DFT results

yttrium palladium copper silicide (Y$_2$Pd$_3$CuSi$_4$) (space group P$\bar{4}$m2) by r2SCAN -> cell volume V (Z = 1) 167.9 Å³
Ir3CuAl4 (space group P4/mmm) by SevenNet-0 (machine-learned potential) -> unit-cell volume 108.8 Å³, number of formula units Z 1, volume per atom 13.61 Å³
NbS$_3$-I (space group P$\bar{1}$) by HSE06+D3 -> unit cell volume 304.7 Å³, number of atoms in the cell 16
lead mercury cadmium fluoride (Pb$_2$Hg$_4$CdF$_{10}$) (space group I4/mmm) by r2SCAN -> unit cell volume (Z = 2) 571.2 Å³
costibite CoSbS by LDA -> cell volume V 97.61 Å³, number of atoms in the cell 6
Rh$_2$PdGa intermetallic (space group I4/mmm) by PET-MAD-S 1.6 (machine-learned potential) -> unit cell volume 112.3 Å³, number of atoms in the cell 8
PuGa (space group Pm-3m) by LDA -> cell volume 40.98 Å³, number of atoms in the cell 2
TaPt5 (space group Cmmm) by r2SCAN -> unit-cell volume (Z = 2) 186.6 Å³, volume per atom 15.55 Å³
cesium lutetium cadmium telluride (CsLuCdTe$_3$) (space group Cmcm) by r2SCAN+rVV10 -> volume of the unit cell (Z = 4) 865.9 Å³
Ni$_3$Cu$_4$ intermetallic (space group C2/m) by PET-OMat-S (machine-learned potential) -> volume of the conventional unit cell (Z = 2) 157.7 Å³
Ir$_4$PdNi intermetallic (space group Amm2) by MACE-MPA-0 (machine-learned potential) -> cell volume (Z = 2) 169.0 Å³
indium manganese fluoride (InMnF$_4$) (space group P$\bar{4}$3m) by PBE (remark: not the ground state) -> unit cell volume 113.6 Å³, number of atoms in the cell 6, volume per atom 18.94 Å³
stishovite (SiO$_2$) by PBE -> conventional cell volume 48.83 Å³, number of formula units Z 2
strontium iridium cobalt silicide (SrIrCoSi$_2$) (space group I$\bar{4}$m2) by PET-OMat-S (machine-learned potential) -> unit cell volume (10 atoms) 174.0 Å³
tantalum niobium oxide (TaNbO$_5$) (space group Pmn2$_1$) by r2SCAN -> cell volume V 195.1 Å³, number of atoms in the cell 14, volume per atom 13.93 Å³
thallium sulfide (Tl$_2$S) (space group R3) by BEEF-vdW -> unit cell volume (hexagonal axes, Z = 27) 2935 Å³
BiK$_6$SbO$_8$ (space group P2) by MACE-MPA-0 (machine-learned potential) -> volume of the unit cell (Z = 1) 284.3 Å³, volume per atom 17.77 Å³
gallium bismuth selenide (GaBiSe$_4$) (space group Cmmm) by r2SCAN -> unit cell volume 327.0 Å³, number of formula units Z 2
Tb$_3$Mg$_{11}$Ru$_2$ intermetallic (space group P4/mmm) by r2SCAN -> unit cell volume (16 atoms) 347.4 Å³
francium iridium fluoride (FrIrF$_6$) (space group R$\bar{3}$) by r2SCAN+rVV10 -> unit cell volume (hexagonal axes) 417.9 Å³, number of atoms in the cell 24
6H hexagonal perovskite MgRbCl$_3$ by r2SCAN+rVV10 -> unit-cell volume 748.2 Å³, number of formula units Z 6
ZrPdAl intermetallic (space group Imma) by PBEsol -> conventional cell volume (Z = 4) 200.6 Å³
sodium tungsten nitride (Na$_3$WN$_3$) (space group Cc) by HSE06 -> cell volume (56 atoms) 856.2 Å³
Ga$_4$NP$_3$ (space group Amm2) by PBEsol -> volume of the conventional unit cell 283.9 Å³, number of formula units Z 2
strontium aluminum tin oxide (SrAl$_2$SnO$_6$) (space group R$\bar{3}$) by MACE-MPA-0+D3(BJ) (machine-learned potential) -> unit cell volume (hexagonal axes) 405.8 Å³, number of formula units Z 3, volume per atom 13.53 Å³
In4YSc3N8 (space group P3m1) by r2SCAN -> unit-cell volume (16 atoms) 246.5 Å³
CsCl-type AuTi by LDA (remark: doubtful) -> volume of the unit cell (2 atoms) 32.60 Å³
V4Fe4Bi3Sb (space group P-43m) by PBEsol -> unit cell volume 197.4 Å³, number of atoms in the cell 12
Cu$_3$S$_2$Se (space group P3m1) by PBE -> unit cell volume (Z = 2) 224.2 Å³
calcium actinium platinum oxide (CaAc$_2$PtO$_6$) (space group P2$_1$/c) by r2SCAN -> unit cell volume 288.0 Å³, number of formula units Z 2
Pb$_4$TeSe$_3$ (space group Pm$\bar{3}$m) by PBEsol -> unit cell volume 237.4 Å³, number of formula units Z 1
titanium vanadium boride (TiVB$_3$) (space group Cmcm) by r2SCAN -> volume of the unit cell 173.8 Å³, number of atoms in the cell 20